N2O (space group Pnma) by r2SCAN+D3(BJ) → effective mass of electrons 1.89 mₑ
calcium metaborate (space group I4/m, tetragonal) by HSE → effective mass of electrons 0.88 mₑ
Sr$_4$TaVO$_8$ (space group Cmmm, orthorhombic) by r2SCAN+U → effective mass of electrons 3.00 mₑ
europium carbodiimide (space group Pnma, orthorhombic) by r²SCAN → effective mass of electrons 0.73 mₑ